Calculated properties

Boltzmann equation in PET-MAD, on a structure that the potential relaxed and DFT didn't run on Pt2PdS6 [P3m1], temperature: 300 finished: relative coherence contribution to the lattice thermal conductivity at 300 K (BTE, machine-learned potential) = 0.0 %, four-phonon scattering fraction for heat-carrying phonons at 300 K (BTE, MLIP) = 7 %, phonon mean free path at which the normalized cumulative κL reaches 0.5 (BTE with an MLFF, T = 300 K) = 272.1 nm
Boltzmann equation in PET-OMat, on a structure that the potential relaxed and DFT didn't run on CuMgSmAs2 [P3m1], temperature: 300 finished: relative coherence contribution to the lattice thermal conductivity at 300 K (BTE, machine-learned potential) = 8 %, four-phonon scattering fraction for heat-carrying phonons at 300 K (BTE, MLIP) = 20 %, phonon mean free path at which the normalized cumulative κL reaches 0.5 (BTE with an MLFF, T = 300 K) = 13.7 nm
Boltzmann equation in PET-MAD, on a structure that the potential relaxed and DFT didn't run on CsSbO2 [C2/c], temperature: 300 finished: relative coherence contribution to the lattice thermal conductivity at 300 K (BTE, machine-learned potential) = 8 %, four-phonon scattering fraction for heat-carrying phonons at 300 K (BTE, MLIP) = 20 %, phonon mean free path at which the normalized cumulative κL reaches 0.5 (BTE with an MLFF, T = 300 K) = 8.4 nm
Boltzmann equation in PET-MAD, on a structure that the potential relaxed and DFT didn't run on Al2CaSe4 [Cccm], temperature: 300, grain: 50 finished: relative coherence contribution to the lattice thermal conductivity at 300 K (BTE, machine-learned potential) = 12 %, four-phonon scattering fraction for heat-carrying phonons at 300 K (BTE, MLIP) = 13 %, phonon mean free path at which the normalized cumulative κL reaches 0.5 (BTE with an MLFF, T = 300 K) = 7.5 nm, average lattice thermal conductivity at 300 K for a grain size of 50 nm (BTE, machine-learning potential) = 1.32 W/mK
Boltzmann equation in PET-MAD, on a structure that the potential relaxed and DFT didn't run on Li3Rb2CsSb2 [R-3m], temperature: 300 finished: relative coherence contribution to the lattice thermal conductivity at 300 K (BTE, machine-learned potential) = 19 %, four-phonon scattering fraction for heat-carrying phonons at 300 K (BTE, MLIP) = 16 %, phonon mean free path at which the normalized cumulative κL reaches 0.5 (BTE with an MLFF, T = 300 K) = 2.3 nm
Boltzmann equation in PET-MAD, on a structure that the potential relaxed and DFT didn't run on LaNaS2 [I41/amd], temperature: 300 finished: relative coherence contribution to the lattice thermal conductivity at 300 K (BTE, machine-learned potential) = 4 %, four-phonon scattering fraction for heat-carrying phonons at 300 K (BTE, MLIP) = 18 %, phonon mean free path at which the normalized cumulative κL reaches 0.5 (BTE with an MLFF, T = 300 K) = 76.3 nm
Boltzmann equation in PET-MAD, on a structure that the potential relaxed and DFT didn't run on PtS [P42/mmc], temperature: 300 finished: relative coherence contribution to the lattice thermal conductivity at 300 K (BTE, machine-learned potential) = 0.0 %, four-phonon scattering fraction for heat-carrying phonons at 300 K (BTE, MLIP) = 11 %, phonon mean free path at which the normalized cumulative κL reaches 0.5 (BTE with an MLFF, T = 300 K) = 153.9 nm